Simulation summary

| Formula | Space group | System | Method | Remark | S (900 K, doping 1e+18 cm⁻³) [μV K⁻¹] | S (900 K, doping 1e+19 cm⁻³) [μV K⁻¹] | S (900 K, doping 1e+20 cm⁻³) [μV K⁻¹] |
|---|---|---|---|---|---|---|---|
| orthorhombic In5As3S3 | Pmm2 | n-type carriers | r2SCAN + spin-orbit coupling | The undoped crystal's own electrons and holes change the coefficient by 10 μV/K or more up to 10¹⁸ per cm³ at 900 K, and the second set's often at heavier doping and lower temperature too. Those values hang on the gap, and on giving electrons and holes the same relaxation time. r2SCAN usually makes a gap too narrow. HSE06 gives these bands a gap of 0.98 eV | -330 | -188 | -71 |